formula  space group  functional  result
Rh2Pt8Sn  C2/m, no. 12  r2SCAN  unit cell volume 339.5 Å³; number of atoms in the cell 22
Ca2Pd4GeSb  Pmn21, no. 31  PBEsol  unit cell volume 308.3 Å³; number of atoms in the cell 16
β-CsSiH3  -  r²SCAN+rVV10  unit cell volume 203.8 Å³; number of formula units Z 2
CoIrTe6  R-3, no. 148  r2SCAN  unit cell volume (hexagonal axes, 24 atoms) 583.2 Å³
CsK2P  Fm-3m  PBEsol  unit cell volume 521.6 Å³; number of formula units Z 4
Si2HCl  P3m1, no. 156  r2SCAN  conventional cell volume (4 atoms) 86.20 Å³
cubic K2SeBr6  Fm-3m  PBE  cell volume 1216 Å³; number of formula units Z 4
Sc2AlGaO6  R3, no. 146  PBEsol  cell volume V (hexagonal axes) 310.7 Å³; number of atoms in the cell 30; volume per atom 10.36 Å³
TlGa(SeO4)2  P321, no. 150  r2SCAN  cell volume (12 atoms) 186.1 Å³
ordered Sn1.5Ge2.5Pb3  Cm, no. 8  r2SCAN  cell volume V 929.6 Å³; number of atoms in the cell 28
YZrInGa  P4mm, no. 99  SevenNet-l3i5 (machine-learned potential)  unit-cell volume 90.06 Å³; number of formula units Z 1
Co3TaMo4N8  P63/mmc, no. 194  r2SCAN  volume of the conventional unit cell 311.7 Å³; number of formula units Z 2; volume per atom 9.740 Å³
RbKPb2Bi2  P3m1  r2SCAN  unit cell volume 248.4 Å³; number of atoms in the cell 6; volume per atom 41.40 Å³
Na3CaTi4Si8O24  P2, no. 3  r2SCAN  conventional cell volume (40 atoms) 442.0 Å³
MgAu8Al2  C2/m, no. 12  PET-OMAD-S (machine-learned potential)  cell volume 363.2 Å³; number of formula units Z 2
Li7W5O16  P1  r²SCAN+U+rVV10  volume of the unit cell (Z = 1) 288.1 Å³
LaNiC2  Amm2, no. 38  PBEsol  volume of the unit cell (8 atoms) 107.8 Å³
Ti3MoSi2  Fmm2, no. 42  MACE-MPA-0 (machine-learned potential)  unit-cell volume (24 atoms) 360.4 Å³
La2In2Ge  Cmcm, no. 63  r2SCAN  unit cell volume 574.8 Å³; number of formula units Z 4
NbAs2  C2/m, no. 12  r²SCAN+rVV10  unit cell volume 216.6 Å³; number of atoms in the cell 12; volume per atom 18.05 Å³
ZrTiO4  Cm  HSE06  cell volume 318.5 Å³; number of atoms in the cell 24; volume per atom 13.27 Å³
Hg3Te2Cl2  I213  r2SCAN  unit-cell volume (Z = 4) 847.0 Å³
zinc-blende GaN  -  PBE  unit cell volume 94.15 Å³; number of formula units Z 4; volume per atom 11.77 Å³
ScAgGa  P-6m2, no. 187  LDA  cell volume (3 atoms) 51.82 Å³